r²SCAN run on U3Si2C2 in I4/mmm, (101) surface, ending in half a plane of U over U and C finished: moment within spheres of topmost atoms (U) = 2.54 μB
r²SCAN run on (010)-oriented monoclinic GdTaO4 surface in P2/c, #13, terminated by 2 O over Gd finished: moment within spheres of topmost atoms (Gd) = 6.84 μB